Calculated properties

monoclinic MgInF₅ [C2/c, monoclinic]
functional: r2SCAN
average volume per atom: 13.1 Å³/atom

orthorhombic Ca₃PbPo₄ [Pmmm, orthorhombic]
functional: r2SCAN+rVV10
average volume per atom: 35.0 Å³/atom

(1 1 1̄)-oriented monoclinic Ag₂TeS₂ surface [C2/m, monoclinic]
functional: r2SCAN+rVV10
surface energy γ: 0.35 J/m²

tetragonal WPd₇ [I4/mmm, tetragonal]
functional: r2SCAN
g(E_F): 0.74 per eV per atom

Zn2Ga5Al5 [C2/m]
functional: r2SCAN
resistivity–mean free path product along the worst axis: 10.7 ×10⁻¹⁶ Ω m²

ErMoO4Cl [C2/m], Mo on Er's site
functional: r2SCAN with HSE06 band edges
remark: 4f levels left out
E(+3/+2) - E_VBM: 0.58 eV
E_CBM - E(+3/+2): 3.17 eV
E(+2/+1) - E_VBM: 1.20 eV
E_CBM - E(+2/+1): 2.56 eV
E(+1/0) - E_VBM: 1.78 eV
E_CBM - E(+1/0): 1.97 eV

trigonal TiReS₂Te₂ [P3m1, trigonal]
functional: HSE06+D3(BJ)
formation enthalpy: -0.59 eV atom⁻¹

monoclinic C₁₆H₁₄N₂O₆S₂ [P2₁/c, monoclinic]
functional: r2SCAN+rVV10
formation enthalpy: -0.26 eV atom⁻¹

zirconia (111̄) [P2₁/c]/HgCdTe₂ (001) [P4̄m2] [zincblende (100)] junction
functional: r2SCAN+rVV10 with HSE06 band edges
valence band lineup (ZrO₂ measured from HgCdTe₂): -2.96 eV
conduction band lineup (ZrO₂ measured from HgCdTe₂): 1.81 eV

cubic RhPSe [P2₁3, cubic]
functional: HSE06
calculated energy band gap: 1.86 eV

Ca4Ga2N [I41/amd], (101) surface, 9.3 Å film
functional: HISS
average DOS within approximately ±0.2 eV of the Fermi level: 0.291 states/eV per atom

monoclinic In₂SnSe₄ [C2/m, monoclinic]
functional: r2SCAN+rVV10
mean In Bader volume: 17.1 Å³
mean Sn Bader volume: 23.5 Å³
mean Se Bader volume: 32.6 Å³

orthorhombic La₂CoGa [Cmcm, orthorhombic]
functional: r2SCAN
g(E_F): 0.65 per eV per atom

UNiSb2 [P4/nmm]
functional: PBEsol+SOC
remark: not the ground state
total magnetic moment per atom: 0.32 μ_B/atom

DyPaMoO6 [P42nm]
functional: r2SCAN
effective hole mass parallel to the ab plane: 14 m_0
hole eff. mass (c direction): 11 m_0

hexagonal Ba₂Zn₂Sb₂O [P6₃/mmc, hexagonal]
functional: HSE12s
calculated minimum direct band gap: 1.392 eV

tetragonal NdAu₂Al₂ [P4/nmm, tetragonal]
functional: r2SCAN
remark: 4f levels left out
bandgap calculated with spin–orbit coupling (SOC): 0.00 eV

PbAl2S4 [Cccm]
functional: r2SCAN
bulk/shear modulus ratio: 1.74
longitudinal wave velocity: 4.24 km/s
shear wave velocity: 2.42 km/s
Debye sound velocity v_D: 2.69 km/s
Θ_D: 280 K
minimum lattice thermal conductivity: 0.62 W/mK

tetragonal La₂Pt₄GeP₃ [P4̄m2, tetragonal]
functional: r2SCAN
occupation n_5d per La atom: 2.2
DOS-weighted average of E − E_F over occupied La 5d states: -3.18 eV
occupation n_4f per La atom: 0.2
DOS-weighted average of E − E_F over occupied La 4f states: -2.20 eV
occupation n_5d per Pt atom: 8.8
DOS-weighted average of E − E_F over occupied Pt 5d states: -4.09 eV

triclinic (C₈H₆O₄)(C₄H₄N₂) [P1̄, triclinic]
functional: r2SCAN+rVV10
distance to the convex hull: 216 meV/atom
energy of cohesion: 5.19 eV atom⁻¹
density: 1.61 g/cc

Ba2CoPdN [P4/mmm]
functional: r2SCAN
Ba-site V_zz: -21.9 ×10²¹ V/m²
asymmetry parameter η of the Ba EFG tensor: 0.95
absolute value of eQV_zz/h at the barium nucleus: 125 MHz
frequency of the uppermost Ba NQR line: 71.3 MHz
Co-site V_zz: -1.79 ×10²¹ V/m²
asymmetry parameter η of the Co EFG tensor: 0.00

tetragonal MgVPd₁₄ [P4/mmm, tetragonal]
functional: r2SCAN
resistivity–mean free path product along the worst axis: 14.2 ×10⁻¹⁶ Ω m²
current spin polarization: -9 %

monoclinic Li₃PaBr₂Cl₆ [C2/m, monoclinic]
functional: r2SCAN+rVV10 shifted to the HSE06 gap
principal refractive index at 589 nm (axis inclined 31° to c): 1.90
refractive index at 589 nm for light polarized along b: 1.95
n(589 nm) at 37° from the a axis: 1.95

half-Heusler LiAuSb
functional: r2SCAN
Fermi-level DOS including spin-orbit effects: 0.40 per eV per atom

wurtzite GaN, defect pair of a B atom occupying a Ga lattice site and a Ga self-interstitial
functional: r2SCAN
remark: B_Ga–Ga_i(+3) has rearranged away from the named sites
binding energy of the complex for B_Ga× + Gaᵢ••• → (B_Ga-Gaᵢ)••• (energy cost of separating the pair): 3.17 eV

tetragonal CSn₄ [I4₁/amd, tetragonal]
functional: PBEsol
average volume per atom: 26.3 Å³/atom

tetragonal YTa₂Si₂ [I4/mmm, tetragonal]
functional: r2SCAN
resistivity–mean free path product along the worst axis: 34.7 ×10⁻¹⁶ Ω m²

rhombohedral LiGdS₂ [R3̄m, rhombohedral]
functional: r2SCAN
average volume per atom: 20.9 Å³/atom

amorphous Si63Al37 oxynitride with 30% N
functional: r2SCAN
remark: a learned potential made the glass
static relative permittivity: 6.707

monoclinic Cs₃Y₂NpS₆ [C2/m, monoclinic]
functional: r2SCAN+rVV10
average volume per atom: 29.2 Å³/atom

CaLa2Cu [P4/mmm]
functional: r2SCAN
volume-normalized absorption cross section of a small nanosphere in water (400–700 nm): 31 μm²/μm³
volume-normalized absorption cross section of a small nanosphere in water (700–1350 nm): 6.2 μm²/μm³

tetragonal Hf₃Ge₂ [P4/mbm, tetragonal], W atom occupying a Hf lattice site (6-fold site), 1 in 18
functional: PBEsol
substitution energy E_sub: 1.63 eV